| Compound | Space group | Theory | Result |
|---|---|---|---|
| Hf₂Zr₃Zn intermetallic | #123 | GGA-PBEsol | unit-cell volume 124.1 Å³; number of formula units Z 1; volume per atom 20.68 Å³ |
| SnGeS₃ | #14 | rev-vdW-DF2 | unit-cell volume (Z = 4) 488.2 Å³ |
| hexagonal WSi2 | P6222 | revTPSS | unit-cell volume (Z = 3) 118.9 Å³ |
| antiperovskite Mn₃HgN | - | r²SCAN | unit-cell volume 68.95 Å³; number of formula units Z 1 |